r²SCAN run on Ba2CaF8 [Cm] finished: isochoric specific heat at 298 K = 0.539 J/(g K)
r2SCAN+rVV10 run on PrOI [P4/nmm] finished: isochoric specific heat at 298 K = 0.235 J/(g K)
r²SCAN run on novgorodovaite (Ca₂(C₂O₄)Cl₂·2H₂O) finished: isochoric specific heat at 298 K = 0.889 J/(g K)
r²SCAN run on monoclinic LiErO₂ finished: isochoric specific heat at 298 K = 0.382 J/(g K)
r²SCAN run on kyanite-type Al2GeO5 [P-1] finished: isochoric specific heat at 298 K = 0.629 J/(g K)
r²SCAN run on LaGaOS₂ [Pca2₁] finished: isochoric specific heat at 298 K = 0.381 J/(g K)
r²SCAN run on NiAs-type MnSe [P6₃/mmc] finished: isochoric specific heat at 298 K = 0.359 J/(g K)